Computed values

formula  space group  case  functional  M_tot(host cell + one H atom) − M_tot(host cell) [Bohr magnetons]
PdBe4Zn  F-43m, no. 216  interstitial hydrogen  r2SCAN  0.00